When tetragonal intermetallic MgLaCu (space group P4/nmm) is calculated with r²SCAN, the bulk resistivity at room temperature is 60 micro-ohm cm.
We ran r²SCAN on rhombohedral Gd₆BiO₁₂ (gadolinium bismuth oxide) (space group R3̄) and found that its mean vibrational frequency is 285 cm^-1, its ΘD from the first moment of the phonon DOS is 547 K, its width of the largest phonon bandgap is 29 cm^-1, its zero-point energy correction is 53.1 meV/atom and its constant-volume specific heat capacity at 298 K is 0.294 J/(g K).
When monoclinic NaAgS₂O₃·H₂O (space group Pc) is calculated with r2SCAN shifted to the HSE06 gap, the refractive index at 26° from [001] at a wavelength of 589 nm is 1.81, the refractive index at 589 nm for light polarized along b is 1.84 and the real part of the refractive index at 589 nm with the electric field 19° off the a axis is 1.86. Measurements on NaAgS2O3(H2O) (phase not stated) find a refractive index of 1.69 (at 589 nm, least principal value).
We ran r2SCAN+rVV10 on Cd4Te3Se (space group R3m) and found that its Cd 4d PDOS per atom integrated over occupied states is 10, its normalized first moment of the occupied Cd 4d projected density of states about the VBM is -8.34 eV, its Te 5s PDOS per atom integrated over occupied states is 1.9, its normalized first moment of the occupied Te 5s projected density of states about the VBM is -10.82 eV, its Te 5p PDOS per atom integrated over occupied states is 5.1 and its normalized first moment of the occupied Te 5p projected density of states about the VBM is -2.02 eV.
We ran TPSS on trigonal intermetallic Nb₄Ru₂Mo₃ (space group P3̄m1) and found that its DOS within ~0.2 eV of EF is 0.636 states/eV per atom.
We ran r²SCAN on HoU2Ni9 (space group R-3m) and found that its formation energy per atom is -0.3 eV atom⁻¹.
We ran HSE on substitutional Ba on the Rb site in tetragonal Rb₅LiO₂Te (space group P4/mmm) (site 4i at 0 0.5 0.26) and found that its trap level Et − Ev (0/+1) is 1.85 eV and its donor ionization energy (0/+1) is 0.10 eV.
When rhombohedral Au₃TaSSe₃ (space group R3m) is calculated with GGA-PBEsol, the lowest zone-centre optic mode frequency (negative when imaginary) is 31.89 cm^-1.
We ran HSE on substitutional Al on the Sn site (site 4 of 6) in monoclinic Sn₂GeSi (space group Pm) (1 in 12) and found that its DOS within ~0.4 eV of EF is 0.117 states/eV per atom.
We ran r2SCAN+rVV10 on Pnma CoB(001)/Pc Ag₂ZnSiS₄(010) (remark: this method failed a lab check: work of separation) and found that its ideal work of separation (W_sep) is 1.37 J/m2.
We ran HSE06 with independent particles on tetragonal Ba₃Mg₂As₂F₄ (space group I4/mmm) (wavelength: 193) and found that its absorption coefficient α at λ = 193 nm from the HSE06 band structure is 103.22 per μm and its independent-particle optical dielectric constant from the HSE06 band structure is 4.88.
When orthorhombic CsAgO₂ (cesium silver oxide) (space group Pmmm) is calculated with GW (G₀W₀@r2SCAN), the theoretical lowest direct bandgap is 2.857 eV.
We ran r2SCAN+rVV10 on monoclinic AlSi₂Bi (space group Pm) and found that its crystal density is 5.39 g cm⁻³, its energy above the lowest-energy combination of other phases is 71 meV/atom, its E_coh per atom is 3.91 eV atom⁻¹ and its density of states at the Fermi level is 0.23 per eV per atom.
We ran r²SCAN on tetragonal SrAu₂O₄ (strontium gold oxide) (space group I4₁/a) (at 300 K) and found that its median phonon mean free path for heat conduction is 83 nm, its median group speed of heat-conducting phonon modes is 2.3 km/s and its median τ of heat-carrying phonons is 32 ps.
We ran r²SCAN on LaHfNbO6 (space group P-31c) (at 600 K) and found that its cubic-to-harmonic force ratio in percent at classical thermal displacements is 21, its percentage contribution of four-phonon processes to the scattering of heat-carrying phonons is 10 and its coherence contribution to lattice thermal conductivity in percent is 30.
When monoclinic RbVO(P₂O₇) (space group P2₁/c) is calculated with r²SCAN, the electron band mass is 11.00 m0.
When B on Ge's site next to interstitial H in zinc-blende SiGe (space group F-43m) (an ordered alloy) is calculated with HSE, the total magnetic moment in charge state 0 is 0 μ_B and the total magnetic moment in charge state -2 is 0 μ_B.
We ran optPBE-vdW on orthorhombic intermetallic Nb₃MoRu (space group Cmcm) (remark: doubtful: it includes the strain energy of another functional's geometry) and found that its formation energy per atom is -0.2 eV atom⁻¹.
When cubic intermetallic CaScPdPt (space group F4̄3m) is calculated with r²SCAN, the interband imaginary permittivity ε″ at 3 eV is 4.9 and the interband imaginary permittivity ε″ at 5 eV is 9.2.
When half-Heusler HoNiBi is calculated with r²SCAN, the highest LO frequency of the IR-active modes is 179 cm^-1.
We ran r²SCAN on tetragonal Ti₂NiIrCu₂Ga₂ (space group P4̄m2) and found that its incompressibility is 180 GPa.
When monoclinic Co₃O₂F₄ (space group C2/m) is calculated with r2SCAN+U, the Co 3d PDOS per atom integrated over occupied states is 6.9, the normalized first moment of the occupied Co 3d projected density of states about the VBM is -4.03 eV, the O 2p PDOS per atom integrated over occupied states is 5.0, the normalized first moment of the occupied O 2p projected density of states about the VBM is -2.96 eV, the F 2p PDOS per atom integrated over occupied states is 5.7 and the normalized first moment of the occupied F 2p projected density of states about the VBM is -4.75 eV.
When cubic Ba₂GdPuO₆ (barium gadolinium plutonium oxide) (space group Fm3̄m) is calculated with r2SCAN+U, the largest sphere-integrated spin magnetic moment is 6.82 μ_B.
When a neutral Ba vacancy defect in orthorhombic BaAu₂P₄ (barium gold phosphide) (space group Fddd) (Ba-rich) is calculated with r²SCAN, the defect formation energy without geometry optimisation is 4.31 eV and the net magnetic moment change Δμ is 0.0 μ_B.
We ran r²SCAN on rhombohedral Pd₆Ag₂BAs (space group R3̄) and found that its electronic DOS at the Fermi energy is 0.27 per eV per atom.
We ran HSE on orthorhombic V₃CN₂ (space group Immm) (remark: doubtful: it includes the strain energy of another functional's geometry) and found that its formation energy per atom is -0.9 eV atom⁻¹.
We ran PBEsol+DMFT on monoclinic intermetallic Mg₂Ni (space group C2/m) and found that its maximum long-time d-shell magnetic moment in the paramagnetic phase is 0.061 μ_B, its largest instantaneous d-electron local moment is 0.834 μ_B and its mass enhancement m*/m is 1.156.
When BaPb2Ti2O7 (space group R32) is calculated with r²SCAN, the electric field gradient (EFG) Vzz at titanium nuclei is 3.11 ×10²¹ V/m², the EFG asymmetry (Ti) is 0.00, the unsigned quadrupole coupling constant (QCC) of Ti is 18.6 MHz and the maximum titanium nuclear quadrupole resonance (NQR) frequency is 3.98 MHz.
When tetragonal Mg₂Cd₃Se₅ (magnesium cadmium selenide) (space group I4̄m2) (-0.5% biaxial strain in the (001) plane) is calculated with GGA-PBEsol, the lowest zone-centre optic mode frequency (negative when imaginary) is 34.25 cm^-1.
We ran HSE on the (113̄) surface of monoclinic CdZnTe₂ (cadmium zinc telluride) (space group Cm) (CdZnTe₂ termination above CdZnTe₂, from the bulk band edges) and found that its VBM depth below vacuum is 5.7 eV.
We ran r2SCAN+rVV10 on the (010) surface of orthorhombic C₇H₈BNO₂ (space group P2₁2₁2₁) (H (out of H₂N) termination above 2 H (out of H₂O), C (out of CH), C₂H (out of C₃H₂), O, CH (out of C₃H₂), H (out of CH), 2 C, B, H, O (out of H₂O), HN (out of H₂N) and C) and found that its theoretical E_gap at the surface is 3.47 eV.
When electrons in Hf3Ni4Sb4 (space group I-42m) is calculated with r2SCAN + spin-orbit coupling (remark: The undoped crystal's own electrons and holes change the coefficient by 10 μV/K or more up to 10¹⁸ per cm³ at 600 K and up to 10¹⁹ at 900 K, and the second set's often at heavier doping and lower temperature too. Those values hang on the gap, and on giving electrons and holes the same relaxation time. HSE06 gives these bands a gap of 0.84 eV), the 900 K Seebeck coefficient when doped to 1e+18 carriers per cubic centimeter is -179 μV/K, the 900 K Seebeck coefficient when doped to 1e+19 carriers per cubic centimeter is -429 μV/K, the 900 K Seebeck coefficient when doped to 1e+20 carriers per cubic centimeter is -323 μV/K and the 900 K Seebeck coefficient when doped to 1e+21 carriers per cubic centimeter is -146 μV/K.